Computed values

Compound	Space group	Functional	Remark	Result
Ca3Ag3As2P	P-62m	DFT-r2SCAN	-	unit cell volume (9 atoms) 188.5 Å³; volume per atom 20.94 Å³
Ga₄BiSb₃ (gallium bismuth antimonide)	P-43m, cubic	PET-MAD-S 1.6 (machine-learned potential)	-	unit cell volume 237.7 Å³; number of formula units Z 1
alpha-Ga₂O₃	-	PBE0	-	unit cell volume (hexagonal axes) 288.6 Å³; number of atoms in the cell 30; volume per atom 9.620 Å³
Mo₂SrSiGeC	P4mm, tetragonal	DFT-r2SCAN	-	unit cell volume (6 atoms) 101.3 Å³
Se	P3₁21, trigonal	r2SCAN+D3(BJ)	doubtful: it relaxed to a cell whose proportions differ from the given one's by over 8%	unit cell volume (3 atoms) 80.84 Å³
HfCoAs (hafnium cobalt arsenide)	Pnma, orthorhombic	DFT-PBE	-	unit cell volume 179.2 Å³; number of atoms in the cell 12
Sc-Al-Ga compound Sc₂Al₃Ga	R-3m, rhombohedral	DFT-PBEsol	-	unit cell volume (hexagonal axes) 314.2 Å³; number of atoms in the cell 18
MgMo₂O₅ (magnesium molybdenum oxide)	Cmcm, orthorhombic	r2SCAN+U	-	unit cell volume (32 atoms) 402.6 Å³; volume per atom 12.58 Å³
Rh-Ni-Al compound RhNiAl₂	P4/mmm, tetragonal	DFT-PBEsol	-	unit cell volume 49.89 Å³; number of atoms in the cell 4; volume per atom 12.47 Å³
Cu3Sn	P63/mmc	r2SCAN+D3(BJ)-ATM	-	unit cell volume (Z = 2) 111.0 Å³
anatase-type ZrO₂	-	MACE-MPA-0 (machine-learned potential)	-	unit cell volume (12 atoms) 179.9 Å³
BaPtSi (barium platinum silicide)	P2₁3, cubic	DFT-r2SCAN	-	unit cell volume 297.5 Å³; number of atoms in the cell 12; volume per atom 24.79 Å³
HfPoS	P3m1	r2SCAN+rVV10	-	unit cell volume 82.20 Å³; number of formula units Z 1; volume per atom 27.40 Å³
Co₄H (cobalt hydride)	I4/mmm, tetragonal	DFT-r2SCAN	-	unit cell volume (10 atoms) 90.50 Å³
Ti₂As (titanium arsenide)	P4/nmm, tetragonal	optB86b-vdW	-	unit cell volume (Z = 2) 94.75 Å³
Tl₃BiTe₃ (thallium bismuth telluride)	Cc, monoclinic	r2SCAN+rVV10	-	unit cell volume (Z = 4) 945.3 Å³
LiK₅SbAs	R3m, rhombohedral	optB86b-vdW	-	unit cell volume (hexagonal axes, 24 atoms) 826.9 Å³
zinc blende HgTe	-	r2SCAN+D3(BJ)	-	unit cell volume 279.3 Å³; number of atoms in the cell 8; volume per atom 34.91 Å³
Pt-Ir-Al compound PtIrAl₂	I-4m2, tetragonal	vdW-DF	-	unit cell volume (Z = 2) 120.8 Å³
ZrScV10	C2/m	DFT-r2SCAN	-	unit cell volume (Z = 2) 355.6 Å³
Fe-Co-Ga compound FeCoGa	P3m1, trigonal	DFT (LDA)	-	unit cell volume 65.34 Å³; number of atoms in the cell 6
PbSi2Ge3	Imm2	PET-MAD-S 1.6 (machine-learned potential)	-	unit cell volume 292.0 Å³; number of formula units Z 2
CSi₁₁	Pmm2, orthorhombic	DFT-PBE	-	unit cell volume (Z = 1) 222.6 Å³
rutile HfO2	P42/mnm	DFT-PBEsol	-	unit cell volume 73.98 Å³; number of atoms in the cell 6
Ba-Ca compound Ba₅Ca	P4/mmm, tetragonal	DFT-r2SCAN	-	unit cell volume 369.3 Å³; number of formula units Z 1; volume per atom 61.55 Å³
BaSrTe₂ (barium strontium telluride)	R-3m, rhombohedral	DFT-r2SCAN	-	unit cell volume (hexagonal axes) 489.9 Å³; number of formula units Z 3
Nb-Pt compound Nb₅Pt	Cmmm, orthorhombic	DFT-PBEsol	-	unit cell volume 203.2 Å³; number of formula units Z 2
NbSiC₂	P3m1, trigonal	DFT-r2SCAN	-	unit cell volume (Z = 1) 49.31 Å³; volume per atom 12.33 Å³
La₂NiVO₆ (lanthanum nickel vanadium oxide)	P4/mmm, tetragonal	DFT-PBE	-	unit cell volume 117.5 Å³; number of atoms in the cell 10
Mg-Hf-Zr-In compound Mg₂HfZr₃In₆	I4mm, tetragonal	r2SCAN+D3(BJ)-ATM	-	unit cell volume 520.8 Å³; number of formula units Z 2
Gd₃FeO₆ (gadolinium iron oxide)	Cmc2₁, orthorhombic	PBE+U	-	unit cell volume 572.4 Å³; number of formula units Z 4
Li₂CuN (lithium copper nitride)	P6₃/mmc, hexagonal	DFT-HSE06	-	unit cell volume 85.68 Å³; number of formula units Z 2; volume per atom 10.71 Å³